DFT results

According to PET-MAD-S 1.6 (machine-learned potential), cesium sodium thallium antimonide (CsNaTlSb) in R3m has a cell volume V (hexagonal axes) of 470.7 Å³ and a number of formula units Z of 3.

At the MACE-MPA-0 (machine-learned potential) level, NaAcPb2S4 in I4/mmm shows a cell volume V of 432.6 Å³, a number of formula units Z of 2 and a volume per atom of 27.04 Å³.

At the MACE-MPA-0 (machine-learned potential) level, Sr5Ta3SbO15 in P3m1 shows a cell volume V of 332.4 Å³ and a number of atoms in the cell of 24.

At the r2SCAN meta-GGA level, kagome-staircase nickel orthovanadate shows a cell volume V (52 atoms) of 547.6 Å³ and a volume per atom of 10.53 Å³.

At the PET-OMAD-S (machine-learned potential) level, hafnium nitride (Hf4N) in Cmmm shows a cell volume V (10 atoms) of 180.1 Å³.

According to PBE+D3(BJ), vanadium oxymonochloride in Pmmn has a cell volume V of 96.71 Å³ and a number of formula units Z of 2.

At the GGA-PBEsol level, gadolinium orthoniobate in I41/amd shows a cell volume V (Z = 4) of 355.1 Å³ and a volume per atom of 14.80 Å³.

According to r2SCAN meta-GGA, Pa2AmO7 in R-3m has a cell volume V (hexagonal axes) of 403.2 Å³ and a number of atoms in the cell of 30.

According to r2SCAN+rVV10, LuMoBO6 in P21 has a cell volume V of 199.3 Å³ and a number of formula units Z of 2.

At the r2SCAN meta-GGA level, chalcopyrite silver gallium ditelluride shows a cell volume V (Z = 4) of 490.3 Å³.

According to r2SCAN+U, Li2Ni2(SO4)3 in C2/c has a cell volume V (76 atoms) of 909.0 Å³.

According to r2SCAN+rVV10, Si2Te in Pmmn has a cell volume V of 150.8 Å³, a number of formula units Z of 2 and a volume per atom of 25.14 Å³.

At the HSEsol level, GeTe in P213 shows a cell volume V (8 atoms) of 207.8 Å³.

At the r2SCAN meta-GGA level, zirconium tantalum carbide (ZrTa5C2) in C2 shows a cell volume V of 251.0 Å³, a number of formula units Z of 2 and a volume per atom of 15.69 Å³.

According to GGA-PBEsol, the Ca-Ag-In compound CaAgIn2 in Cmcm has a cell volume V of 374.0 Å³ and a number of formula units Z of 4.

According to r2SCAN meta-GGA, Sc2InN in R-3m has a cell volume V (hexagonal axes) of 206.4 Å³ and a number of formula units Z of 3.